1. InPuO4 (space group Cmmm): r²SCAN+U computed E_g^dir 1.37 eV, computed fundamental gap including spin–orbit effects 1.29 eV
2. RbLuYSbO6 (space group #5): r²SCAN0 computed E_g^dir 6.08 eV, theoretical density 5.82 g/cm³, signed distance to the hull of all other phases (positive above) 62 meV per atom
3. ZnPdF6 (space group #148): GW (G₀W₀@r²SCAN) computed E_g^dir 4.57 eV, quasiparticle weight at the valence band maximum 0.72, QP weight at the CBM 0.73, computed fundamental gap including spin–orbit effects 4.57 eV, computed E_g^dir (with SOC) 4.57 eV
4. RbIrTaO6 (space group #44): HSE06 computed E_g^dir 1.41 eV